First-principles data

Y2SiO4S in Pbcm, (010) surface, ending in Y over 2 O by r2SCAN => empty surface states below conduction bottom 0.59 eV, tensile surface stress averaged over directions -2.6 N/m
ZrAgIn in P6₃/mmc by r2SCAN => electrons per atom (filled shells, Zr 4d) 3.1, band centre from the Fermi level (filled shells, Zr 4d) -1.73 eV, electrons per atom (filled shells, Ag 4d) 9.7, band centre from the Fermi level (filled shells, Ag 4d) -5.35 eV, electrons per atom (filled shells, In 5s) 1.2, band centre from the Fermi level (filled shells, In 5s) -6.15 eV
Cu₆MnTaTe₈ in P4̄m2 by r2SCAN+rVV10 => largest spin moment within a sphere 3.59 μB
AgRh₄Te₈ in F4̄3m by r2SCAN+rVV10 => absorption of a small sphere in water (400 to 700 nm) 17 μm²/μm³, absorption of a small sphere in water (700 to 1350 nm) 7.8 μm²/μm³
V₂P in P6̄2m by r2SCAN => unscreened plasma energy of free electrons 1.77 eV, least unscreened plasma energy over polarisations 1.46 eV, lowest plasmon 9.96 eV, plasmonic quality −ε1/ε2 at 633 nm 0.29, sunlight absorbed by an opaque piece 37 %, daylight through a 10 nm film 18 %
Tl3Cd2MnCl9 in P-3m1 by HSE06 => sizes of the largest moments within atomic spheres (Mn) 4.45 μB
Sr₃BN₃ in P4/mmm, point defect S_N, on the 1c site with fractional coordinates (0.5, 0.5, 0) by HSE06 => transition level below conduction band (+1/0) 0.01 eV
UMg3Ir4 in P4/mmm, (112) surface by r2SCAN => adsorption energy of O by r2SCAN -1.502 eV, adsorption energy of OOH by r2SCAN 2.21 eV, adsorption energy of O less that of OOH by r2SCAN -3.71 eV
CdPbSb2 in I-42d by HSE06 => computed band gap 0.00 eV
NiWO₄ in P2₁/c by r2SCAN+U => energy above hull 88 meV/atom, density 7.77 g/cm³
RhIr₂Pt in Pmm2 by r2SCAN => interband ε2 (3 eV) 16, interband ε2 (5 eV) 4.5
ordered CdTe₀.₂S₀.₈ in I4̄m2, point defect Cr_Cd, 2a site at x = 0, y = 0, z = 0, growth conditions giving the lowest defect formation energy by r2SCAN+rVV10 with HSE06 band edges => formation energy with Fermi level at valence band top (charge +2) 0.81 eV, formation energy with Fermi level at valence band top (charge +1) 0.52 eV, formation energy with Fermi level at valence band top (charge 0) 0.93 eV, formation energy with Fermi level at valence band top (charge -1) 2.70 eV
tetragonal MgH₂ by r2SCAN => static dielectric constant 9.3
ZrSe₂S in P2₁/m by r2SCAN+rVV10 (remark: without LO-TO splitting) => highest zone-center phonon frequency 418 cm-1
hP16-WB₃ in P6₃/mmc by HSE06 => density of states within about 0.4 eV of the Fermi level 0.063 states/eV per atom
Sr₃Mn₂Cu₂P₄ in P3̄m1 by r2SCAN => nearest neighbours (Cu–P) 2.38 Å, nearest neighbours (Mn–P) 2.40 Å, nearest neighbours (Sr–P) 3.09 Å
Na₂MnTe₂ in Ibam by r2SCAN+rVV10 => net magnetic moment 0.00 μB/atom
La₆BiAs₂Se₃ in C2/m by r2SCAN+rVV10 => elastic constant (C11) 156 GPa, elastic constant (C12) 23.0 GPa, elastic constant (C13) 27.0 GPa, elastic constant (C22) 120 GPa, elastic constant (C23) 66.7 GPa, elastic constant (C33) 112 GPa
TlEr₂Cu₃S₅ in Cmcm by r2SCAN shifted to the HSE06 gap => refractive index at long wavelengths 2.73, electronic permittivity 7.46, refractive index at 589 nm 2.98, birefringence at long wavelengths 0.102, birefringence at 589 nm 0.165, onset of direct absorption at 1 per μm 2.70 eV
RbAgIrF₆ in C2 by r2SCAN => electrons per atom (filled shells, F 2p) 5.6, band centre from the valence band top (filled shells, F 2p) -4.64 eV
hexagonal MoTe₂(0001) on cubic SrZrO₃(100) by r2SCAN+rVV10 => work of separation 0.49 J/m², shortest distance across 3.26 Å, interface dipole 0.09 eV
AuInSe₂ in P4̄2₁m by r2SCAN+rVV10 => volume 26.8 Å³/atom
Ag₂PdSn in F4̄3m by r2SCAN => shear modulus 18.2 GPa, Young's modulus 52.0 GPa, Poisson ratio 0.42, density 10.3 g/cm³, hydrostatic bulk modulus 114 GPa, universal anisotropy index 36
Y₅Fe₄CoB₅ in P4/n by r2SCAN => formation energy -0.33 eV/atom
CaGeO3 wollastonite in P-1, (01-1) surface, ending in O over 2 O, from the bulk band edges by HSE06 => surface ionization energy 8.24 eV
LaFeCo₂ in R3̄m by r2SCAN => shear modulus 21.0 GPa, Young's modulus 58.2 GPa, Poisson ratio 0.39, density 7.06 g/cm³, hydrostatic bulk modulus 85.0 GPa, universal anisotropy index 4.0
Sc4CSe2S in P2/m by r2SCAN => electrons per atom (filled shells, S 3p) 4.7, band centre from the Fermi level (filled shells, S 3p) -5.52 eV
YHBrI in P6₃mc, at 3 GPa by LDA => lowest optical phonon at the zone centre (negative if imaginary) 30.12 cm⁻¹
ordered ZnTe₀.₅Se₀.₅ in P4̄m2, point defect V_Zn by HSE06 => transition level above valence band (-1/-2) 0.94 eV, transition level below conduction band (-1/-2) 1.05 eV
W₃Ti in Pm3̄n by r2SCAN => density of states within about 0.2 eV of the Fermi level 1.037 states/eV per atom
YCoRu₂C in P4/mmm by r2SCAN => states at the Fermi level per eV per atom of its element (Y 4d) 0.10, states at the Fermi level per eV per atom of its element (Co 3d) 0.52, states at the Fermi level per eV per atom of its element (Ru 4d) 0.59, states at the Fermi level per eV per atom of its element (C 2p) 0.048
NdI₂Br in C2/m by r2SCAN+rVV10 shifted to the HSE06 gap => refractive index at long wavelengths 2.00, electronic permittivity 3.99, refractive index at 589 nm 2.08, birefringence at long wavelengths 0.075, birefringence at 589 nm 0.095, Abbe number 16